First-principles data

Calculations on Ta2NiRu (I4/mmm) with r2SCAN meta-GGA yield a Ta 5d partial density of states at the Fermi level per eV per Ta atom of 0.77, a Ni 3d partial density of states at the Fermi level per eV per Ni atom of 0.37 and a Ru 4d partial density of states at the Fermi level per eV per Ru atom of 0.33.
With r²SCAN+U, we obtain for monoclinic Cu<sub>2</sub>NiGeO<sub>4</sub> (P2/m) a root mean square displacement (RMSD) of Ge along the crystallographic a axis at 298 K of 0.057 Å, an rms displacement of Ge along the b axis at 298 K of 0.056 Å, a 298 K rms displacement ⟨u_c²⟩^(1/2) of germanium atoms of 0.061 Å, a root mean square displacement (RMSD) of O along the crystallographic a axis at 298 K of 0.070 Å, an rms displacement of O along the b axis at 298 K of 0.071 Å and a 298 K rms displacement ⟨u_c²⟩^(1/2) of oxygen atoms of 0.065 Å.